AuHLi3 (space group Pm-3m) was studied in r2SCAN meta-GGA, where its enthalpy of formation equals -0.41 eV atom⁻¹.

cubic cesium silver antimony chloride was studied in HSE06 hybrid DFT, where its enthalpy of formation equals -1.39 eV atom⁻¹.

GaGe2Li4Ni2 (space group P3m1) was studied in r2SCAN meta-GGA, where its enthalpy of formation equals -0.36 eV atom⁻¹.

PbThTe (space group I4/mmm) was studied in DFT (PBEsol), where its enthalpy of formation equals -0.86 eV atom⁻¹.

Within r2SCAN meta-GGA, InRu2Th2 (space group P4/mbm) is found to have an enthalpy of formation of -0.48 eV atom⁻¹.

Within r2SCAN+rVV10, CoPRb (space group P4/nmm) is found to have an enthalpy of formation of -0.47 eV atom⁻¹.

Within r2SCAN+rVV10, BaBr6CsSc (space group P21) is found to have an enthalpy of formation of -2.21 eV atom⁻¹.

Within r2SCAN meta-GGA, O5Y2Zr (space group C2/c) is found to have an enthalpy of formation of -3.78 eV atom⁻¹.

Within r2SCAN+rVV10, AgBr6CoK2 (space group P21/c) is found to have an enthalpy of formation of -1.07 eV atom⁻¹.

Ba3N10Ta5 (space group Cm) was studied in DFT (PBE), where its enthalpy of formation equals -1.04 eV atom⁻¹.

Within DFT (PBE), Hf5O13Y2 (space group P1) is found to have an enthalpy of formation of -3.49 eV atom⁻¹.

CuLiMgS2 (space group P-3m1) was studied in r2SCANh, where its enthalpy of formation equals -1.20 eV atom⁻¹.

Within r2SCAN+rVV10, TlPbSeCl (space group P4/nmm) is found to have an enthalpy of formation of -0.91 eV atom⁻¹.

Within r2SCAN meta-GGA, F6HfZn (space group P312) is found to have an enthalpy of formation of -3.50 eV atom⁻¹.

Within PET-OMAD-S (machine-learned potential), mercury sulfide (space group P63/mmc) is found to have an enthalpy of formation of 0.02 eV atom⁻¹. As measured, HgS (P3121) has a formation enthalpy of -58.2 kJ/mol (298 K, red form).

Li2P2Si (space group P-4m2) was studied in r2SCAN meta-GGA, where its enthalpy of formation equals -0.48 eV atom⁻¹.

BaCoF6Ra (space group I4mm) was studied in r2SCAN meta-GGA, where its enthalpy of formation equals -3.52 eV atom⁻¹.

ReO(PO4) (space group P-1) was studied in r2SCAN meta-GGA, where its enthalpy of formation equals -1.98 eV atom⁻¹.

As2Na2Ti (space group Ibam) was studied in r2SCAN+rVV10, where its enthalpy of formation equals -0.70 eV atom⁻¹.

CsRbS (space group P63/mmc) was studied in HSEsol, where its enthalpy of formation equals -1.02 eV atom⁻¹.

Within r2SCAN+D4, Br3H4NSe2 (space group C2) is found to have an enthalpy of formation of -0.36 eV atom⁻¹.

BiF6NaRb2 (space group P21/c) was studied in r2SCAN meta-GGA, where its enthalpy of formation equals -2.84 eV atom⁻¹.

Within r2SCAN meta-GGA, Ba3PbS4 (space group I4/mmm) is found to have an enthalpy of formation of -1.98 eV atom⁻¹.

CdSiP2 (space group Pca21) was studied in r2SCAN+rVV10, where its enthalpy of formation equals -0.28 eV atom⁻¹. Experimentally, CdSiP2 (I-42d) has a formation enthalpy of -108.8 kJ/mol, or -0.2819 eV/atom.